Simulation summary

Calculations on Fr<sub>2</sub>AmO<sub>2</sub>F<sub>4</sub> (space group #12) with HSE06 yield a theoretical least direct gap of 3.74 eV.